compound  symmetry  method  first-step mass gain due to Al uptake [%]
GeNbTe6  Pm  r2SCAN meta-GGA  1.2